crystal & symmetry & system & method & remark & result \\
\hline
Hf2 N2 Ti1 & C2/m, monoclinic & - & r²SCAN & - & electrons per atom (filled shells, Hf 5d) 2.6; band centre from the Fermi level (filled shells, Hf 5d) -3.27 eV; electrons per atom (filled shells, Ti 3d) 2.7; band centre from the Fermi level (filled shells, Ti 3d) -2.24 eV; electrons per atom (filled shells, N 2p) 4.1; band centre from the Fermi level (filled shells, N 2p) -5.49 eV \\
Al1 Li2 O4 V1 & P$\bar{1}$, triclinic & - & HSE06 & - & calculated band gap 2.9 eV \\
h-BN & P6$_{3}$/mmc, hexagonal & Mg$_{\mathrm{B}}$–Mg$_{\mathrm{B}}$ center & HSE06 & Mg_B–Mg_B(+2) can rearrange into a lower defect; the host may rearrange around Mg_B–Mg_B(+2); Mg_B–Mg_B can rearrange into a lower defect & binding energy (positive if they attract) (Fermi level at the valence band's top) 1.95 eV \\
Ca2InOsO6 & P21/c & (010) surface, ending in O over O, from the bulk band edges & HSE06 & - & surface ionization energy 6.1 eV \\
orthorhombic Y$_{2}$W$_{3}$O$_{12}$ & - & point defect F$_{\mathrm{O}}$, Wyckoff position 8d at (0.24, 0.18, 0.48) & HSE06 & - & transition level above valence band (+1/0) 4.23 eV; transition level below conduction band (+1/0) 1.93 eV; transition level above valence band (0/-1) 5.40 eV; transition level below conduction band (0/-1) 0.75 eV \\
Ru1 Te6 Ti3 & R$\bar{3}$, rhombohedral & - & r²SCAN & - & elastic constant (C15) 3.8 GPa \\
Mg2CdSn3O6 & Cm & +2.25% shear strain between [100] and [010] & rev-vdW-DF2 & - & energy relative to the unstrained cell 0.187 meV/atom; shear stress 0.152 GPa \\
LaZn3Ga3 & P21/m & - & r²SCAN & - & colour CIELAB (L*) 84; colour CIELAB (a*) 0.00; colour CIELAB (b*) 0.00; colour CIELAB (C*) 0.00 \\